formula  symmetry  method  result
tetragonal Ag2RbAsS4  I-42m  r2SCAN+rVV10  conventional cell volume 380.3 Å³; number of formula units Z 2
rhombohedral MnSiF6 (manganese hexafluorosilicate)  R-3  HSE  conventional cell volume (hexagonal axes) 310.6 Å³; number of formula units Z 3
tetragonal Al2Ru5Ta2Ti  P4/mmm  MACE-MPA-0 (machine-learned potential)  conventional cell volume (Z = 1) 147.4 Å³
orthorhombic Au2GeTe3  Imm2  GGA-PBEsol  conventional cell volume 358.0 Å³; number of atoms in the cell 12
lanarkite-type dilead molybdate  -  HSEsol  conventional cell volume (Z = 4) 547.2 Å³
orthorhombic In3YAs2Br6  Fmmm  GGA-PBEsol  conventional cell volume (48 atoms) 1423 Å³
tetragonal Zn2Cu2Ca  I4/mmm  GGA-PBEsol  conventional cell volume 169.3 Å³; number of atoms in the cell 10
rhombohedral Rh3NaCs2F12  R-3m  r²SCAN  conventional cell volume (hexagonal axes, Z = 3) 888.8 Å³
tetragonal AgReTaTi  P4/nmm  r²SCAN  conventional cell volume (8 atoms) 130.6 Å³; volume per atom 16.32 Å³
tetragonal RhSrGeH  P4/nmm  r²SCAN  conventional cell volume 146.6 Å³; number of atoms in the cell 8; volume per atom 18.32 Å³
trigonal Zn2SSe  P3m1  LDA  conventional cell volume 161.9 Å³; number of formula units Z 2
monoclinic TiMgHo2O6  P21/c  HSE  conventional cell volume (Z = 2) 222.2 Å³
orthorhombic WMnN2  Pbcm  r²SCAN  conventional cell volume 162.4 Å³; number of formula units Z 4
stannite copper manganese tin selenide  I-42m  r2SCAN+rVV10  conventional cell volume 373.4 Å³; number of formula units Z 2; volume per atom 23.34 Å³
TiO  P-62m  GGA-PBE  conventional cell volume (6 atoms) 62.64 Å³
rock-salt silver(I) fluoride  Fm-3m  HSE06+D3  conventional cell volume 119.5 Å³; number of atoms in the cell 8
tetragonal TaTiBa2O6  P4/mmm  PET-OMAD-S (machine-learned potential)  conventional cell volume 131.2 Å³; number of formula units Z 1
orthorhombic CdEu  Pnma  GGA-PBEsol  conventional cell volume (8 atoms) 238.0 Å³
tetragonal ReWTi  P4mm  r²SCAN  conventional cell volume 91.86 Å³; number of atoms in the cell 6
tetragonal Ga2CuPSe2  I-4m2  r²SCAN  conventional cell volume (12 atoms) 255.3 Å³
KNaPaCl6  P-31c  r2SCAN+rVV10  conventional cell volume 557.8 Å³; number of formula units Z 2
hexagonal ZnCdMgTe3  P63mc  HSE  conventional cell volume (12 atoms) 391.8 Å³
tetragonal NiLaLiP2  P4/nmm  r²SCAN  conventional cell volume 169.3 Å³; number of formula units Z 2
rhombohedral ZnSnN2 (zinc tin nitride)  R3m  SevenNet-0 (machine-learned potential)  conventional cell volume (hexagonal axes, Z = 3) 168.6 Å³
rhombohedral MoRuN2  R-3m  PET-OMat-S (machine-learned potential)  conventional cell volume (hexagonal axes, Z = 3) 117.9 Å³
K2LiInCl6  P-3m1  r²SCAN  conventional cell volume (10 atoms) 265.6 Å³
monoclinic Zn2Ag2TeO6  C2/m  GGA-PBEsol  conventional cell volume 306.1 Å³; number of formula units Z 2
hexagonal Sn7Au12Rb2  P-6  r²SCAN  conventional cell volume (21 atoms) 479.9 Å³
trigonal Mo3HfS6Te2  P3m1  r2SCAN+D3(BJ)  conventional cell volume 246.3 Å³; number of atoms in the cell 12
tetragonal La2AcO4I  P4/mmm  GGA-PBEsol  conventional cell volume 167.4 Å³; number of atoms in the cell 8; volume per atom 20.93 Å³
monoclinic HfFeNiO5  Cc  r2SCAN+U  conventional cell volume 354.2 Å³; number of atoms in the cell 32; volume per atom 11.07 Å³
tetragonal Ru2LaP2  I4/mmm  AM05  conventional cell volume 170.4 Å³; number of formula units Z 2